DFT results

With Boltzmann equation in r2SCAN+rVV10, we obtain for alpha-ferric oxyhydroxide a share of the lattice thermal conductivity that is tunnelling between modes at 300 K by the Boltzmann equation in r2SCAN of 2.54 % and a mean width of the phonons, as a share of their frequency, in r2SCAN with dispersion forces at 300 K of 2.1 %.
Calculations on CrMoNa₂O₄ (P2/m) with HSE06 yield a calculated band gap of 3.00 eV.
Calculations on Ca₄P₈Sr (C2/m) with r2SCAN yield an electrons per atom (filled shells, P 3p) of 4.1 and a band centre from the valence band top (filled shells, P 3p) of -2.29 eV.
Calculations on the (110) surface of Cu2GaAlSe4 (I-4) (ending in CuAlSe2 over CuGaSe2, from the bulk band edges) with HSE06 yield a surface ionization energy of 5.86 eV.
With r2SCAN, we obtain for Ho₂Li₃Se₆Tb (C2/m) a hole mass (normal to the ab plane) of 0.35 m_e, a hole mass (along a) of 1.8 m_e and a hole mass (along b) of 1.8 m_e.
Calculations on the S_Hf defect in amorphous HfO₂ with HSE06 (remark: this method missed its lab check; a learned potential made the glass) yield a standard deviation over sites of the vertical level above valence band (charge +1 to 0) of 0.25 eV and a standard deviation over sites of the vertical level above valence band (charge -1 to 0) of 0.24 eV.
Calculations on Pb4Os6O19 (I23) with r2SCAN yield an elastic constant (C11) of 251 GPa, an elastic constant (C12) of 74.9 GPa and an elastic constant (C44) of 34.8 GPa.
With r2SCAN, we obtain for AsLa₄Sn₂ (I4̄2d) a states at the Fermi level of 0.76 per eV per atom.
With PBEsol, we obtain for Zr6IrCu5 (Cmmm) a volume of 16.9 Å³ per atom.
Calculations on Al₃Au₂La (P6/mmm) with r2SCAN yield a shear modulus of 53.9 GPa, a Young's modulus of 138 GPa, a Poisson ratio of 0.28, a density of 8.63 g/cm³, a hydrostatic bulk modulus of 106 GPa and a universal anisotropy index of 0.07.
Calculations on NbSeTe (R3m) with r2SCAN+rVV10 yield a states at the Fermi level per eV per atom of its element (Nb 4d) of 0.84, a states at the Fermi level per eV per atom of its element (Te 5s) of 0.009, a states at the Fermi level per eV per atom of its element (Te 5p) of 0.073 and a states at the Fermi level per eV per atom of its element (Se 4p) of 0.20.
With PBEsol, we obtain for La2Al2Pb3Ge (P3m1) (-1.6% uniaxial strain along [11-20]) a volume of 27.4 Å³ per atom.